Crystal, Space group, Method, Remark, Total magnetic moment [μB/formula unit]
FeAlSn, No. 107, SCAN, other calculations of this phase find no net moment, 1.00
WSBr, No. 216, r2SCAN+D4, -, 0.00
BaMg2Au3, No. 63, r²SCAN, -, 0.00
MoAs2Te2, No. 194, r2SCAN+rVV10, -, 0.00
Co2NiAl4, No. 160, AM05, another spin order may be lower, 1.01
Li2SnAs2, No. 36, r²SCAN, -, 0.00
Y3ZnPO3F2, No. 129, r²SCAN, -, 0.00
CsLi(NH2)2, No. 180, r²SCAN, -, 0.00
NaFe(PO4)F, C2/c, r2SCAN+U, -, 0.00
Cr2TaNbC4, No. 10, PBEsol+SOC, another spin order may be lower, 3.52
Fe3Sn, Pmmn, r²SCAN, -, 8.0
Mn2Ni4MgGa, No. 166, vdW-DF-cx, another spin order may be lower, 8.32
CuMgTi(PO4)3, No. 161, r²SCAN, -, 0.00
LuCo2P2, No. 139, r²SCAN, -, 0.00
VNi9Ge2, P4/mmm, r²SCAN, -, 0.00
Sc2IrCo, No. 225, r²SCAN, -, 0.42